First-principles data

r²SCAN and r²SCAN+rVV10 run on BaGaAlSe4 (P4/nbm, tetragonal) finished: electronic permittivity = 5.18, ionic permittivity = 3.40, refractive index = 2.28, birefringence = 0.197, reflectance below the gap = 0.152, electronic polarisability = 27.8 Å³ per formula unit
HSE run on TlBe2(BO3)F2 (R32) finished: electronic permittivity = 2.59, refractive index = 1.61, birefringence = 0.055, reflectance below the gap = 0.055, electronic polarisability = 9.27 Å³ per formula unit
r²SCAN and r²SCAN+rVV10 run on α-magnesium bismuthide (P-3m1, trigonal) finished: electronic permittivity = 14.9, ionic permittivity = 14.7, refractive index = 3.86, birefringence = 0.346, reflectance below the gap = 0.346, electronic polarisability = 27.1 Å³ per formula unit
HSE run on zinc succinate (C2/c, monoclinic) finished: electronic permittivity = 2.40, refractive index = 1.55, birefringence = 0.139, reflectance below the gap = 0.046, electronic polarisability = 10.2 Å³ per formula unit
r²SCAN and r²SCAN+rVV10 run on Se2S (P1, triclinic) finished: electronic permittivity = 5.99, ionic permittivity = 0.07, refractive index = 2.45, birefringence = 0.793, reflectance below the gap = 0.176, electronic polarisability = 13.1 Å³ per formula unit
HSE run on Ba2NBr (R-3m, rhombohedral) finished: electronic permittivity = 4.68, refractive index = 2.16, birefringence = 0.088, reflectance below the gap = 0.135, electronic polarisability = 15.1 Å³ per formula unit
r²SCAN and r²SCAN+rVV10 run on Mg2Cd2Te3Se (C2) finished: electronic permittivity = 5.85, ionic permittivity = 2.73, refractive index = 2.42, birefringence = 0.005, reflectance below the gap = 0.172, electronic polarisability = 37.9 Å³ per formula unit
r²SCAN and r²SCAN+rVV10 run on Ca3MgTe4 (P4/mmm, tetragonal) finished: electronic permittivity = 6.38, refractive index = 2.52, birefringence = 0.010, reflectance below the gap = 0.187, electronic polarisability = 37.5 Å³ per formula unit, highest polar longitudinal frequency = 242 cm-1
HSE run on AgCd2AlS4 (I-42m, tetragonal) finished: electronic permittivity = 5.05, refractive index = 2.25, birefringence = 0.035, reflectance below the gap = 0.148, electronic polarisability = 25.5 Å³ per formula unit
HSE run on CoVO3 (P-1, triclinic) finished: electronic permittivity = 5.74, refractive index = 2.40, birefringence = 0.293, reflectance below the gap = 0.169, electronic polarisability = 7.36 Å³ per formula unit
r²SCAN and r²SCAN+rVV10 run on TaSbF10 (P-1, triclinic) finished: electronic permittivity = 2.13, ionic permittivity = 3.19, refractive index = 1.46, birefringence = 0.017, reflectance below the gap = 0.035, electronic polarisability = 11.2 Å³ per formula unit
HSE run on CaMg3Si4O12 (C2, monoclinic) finished: electronic permittivity = 2.73, refractive index = 1.65, birefringence = 0.024, reflectance below the gap = 0.060, electronic polarisability = 18.9 Å³ per formula unit
r²SCAN run on barium azide (P2_1/m, monoclinic) finished: electronic permittivity = 2.93, ionic permittivity = 4.00, refractive index = 1.71, birefringence = 0.311, reflectance below the gap = 0.069, electronic polarisability = 10.6 Å³ per formula unit
HSE run on BaH2SiP4O14 (P-1, triclinic) finished: electronic permittivity = 2.53, refractive index = 1.59, birefringence = 0.046, reflectance below the gap = 0.052, electronic polarisability = 20.8 Å³ per formula unit
HSE run on YSc(BO3)2 (R-3) finished: electronic permittivity = 3.22, refractive index = 1.79, birefringence = 0.084, reflectance below the gap = 0.081, electronic polarisability = 11.1 Å³ per formula unit
HSE run on Ca2Bi2O5 (P21/c) finished: electronic permittivity = 4.66, refractive index = 2.16, birefringence = 0.279, reflectance below the gap = 0.134, electronic polarisability = 18.6 Å³ per formula unit
r²SCAN and r²SCAN+rVV10 run on aluminum monotelluride (P6_3/mmc, hexagonal) finished: electronic permittivity = 7.07, ionic permittivity = 1.42, refractive index = 2.66, birefringence = 0.363, reflectance below the gap = 0.205, electronic polarisability = 10.0 Å³ per formula unit
r²SCAN and HSE06 run on pyrochlore gadolinium pyrogermanate finished: electronic permittivity = 4.06, ionic permittivity = 13.5, refractive index = 2.01, birefringence = 0.000, reflectance below the gap = 0.113, electronic polarisability = 15.1 Å³ per formula unit; vs lab value: Gd2Ge2O7 (phase not stated): refractive index 1.922
r²SCAN+rVV10 and HSE06 run on Rb3FeS3 (P21/c) finished: electronic permittivity = 3.69, ionic permittivity = 5.53, refractive index = 1.92, birefringence = 0.121, reflectance below the gap = 0.100, electronic polarisability = 23.4 Å³ per formula unit
r²SCAN and r²SCAN+rVV10 run on K2HgSnSe4 (I-42m, tetragonal) finished: electronic permittivity = 5.95, ionic permittivity = 4.57, refractive index = 2.44, birefringence = 0.480, reflectance below the gap = 0.175, electronic polarisability = 33.3 Å³ per formula unit
HSE run on Li2SeO4·H2O (P2_1, monoclinic) finished: electronic permittivity = 2.29, refractive index = 1.51, birefringence = 0.036, reflectance below the gap = 0.042, electronic polarisability = 8.01 Å³ per formula unit
r²SCAN run on rankinite (tricalcium disilicate) finished: electronic permittivity = 2.80, ionic permittivity = 6.24, refractive index = 1.67, birefringence = 0.008, reflectance below the gap = 0.063, electronic polarisability = 14.4 Å³ per formula unit; vs lab value: refractive index 1.644 (rankinite, at 589 nm, biaxial crystal), size of the birefringence 0.009 (rankinite, single crystal, at 589 nm)
r²SCAN and HSE06 run on In2CrTeO8 (Cmmm, orthorhombic) finished: electronic permittivity = 4.75, ionic permittivity = 11.1, refractive index = 2.18, birefringence = 0.410, reflectance below the gap = 0.138, electronic polarisability = 18.7 Å³ per formula unit
HSE run on YBiO3 (C2/c, monoclinic) finished: electronic permittivity = 4.19, refractive index = 2.05, birefringence = 0.095, reflectance below the gap = 0.118, electronic polarisability = 10.1 Å³ per formula unit
HSE run on Ga3O3(AsO4) (R3m) finished: electronic permittivity = 3.30, refractive index = 1.82, birefringence = 0.006, reflectance below the gap = 0.084, electronic polarisability = 13.2 Å³ per formula unit
HSE run on Ca2TiVO6 (P21/c) finished: electronic permittivity = 5.43, refractive index = 2.33, birefringence = 0.051, reflectance below the gap = 0.160, electronic polarisability = 15.6 Å³ per formula unit
r²SCAN run on BaAgSF (P4/nmm, tetragonal) finished: electronic permittivity = 4.70, ionic permittivity = 11.2, refractive index = 2.17, birefringence = 0.233, reflectance below the gap = 0.136, electronic polarisability = 11.1 Å³ per formula unit
HSE run on KCr3O8 (C2/m) finished: electronic permittivity = 3.62, refractive index = 1.90, birefringence = 0.243, reflectance below the gap = 0.097, electronic polarisability = 19.8 Å³ per formula unit
r²SCAN run on clinoenstatite-type magnesium metagermanate finished: electronic permittivity = 3.17, ionic permittivity = 4.88, refractive index = 1.78, birefringence = 0.034, reflectance below the gap = 0.079, electronic polarisability = 5.44 Å³ per formula unit; vs lab value: MgGeO3 (phase not stated): refractive index 1.755 (at 589 nm, middle principal value)
r²SCAN run on cesium octahydrotriborate (Cmcm, orthorhombic) finished: electronic permittivity = 2.50, refractive index = 1.58, birefringence = 0.048, reflectance below the gap = 0.051, electronic polarisability = 11.1 Å³ per formula unit, highest polar longitudinal frequency = 2567 cm-1
HSE run on Ba2HfZrS6 (Fm-3m, cubic) finished: electronic permittivity = 7.55, refractive index = 2.75, birefringence = 0.000, reflectance below the gap = 0.218, electronic polarisability = 40.8 Å³ per formula unit
HSE run on MgCr2Ge4O12 (C2, monoclinic) finished: electronic permittivity = 3.44, refractive index = 1.85, birefringence = 0.014, reflectance below the gap = 0.090, electronic polarisability = 23.9 Å³ per formula unit